Simulation summary

According to r²SCAN, Ni3AlB (space group P6_3/mmc) has a distance to the convex hull of 101 meV/atom, a cohesive energy per atom of 5.10 eV atom⁻¹, a density of states at the Fermi energy of 0.53 per eV per atom, a bare Sommerfeld coefficient of 6.25 mJ/(mol K²) and a volumetric mass density of 6.91 g/cm³.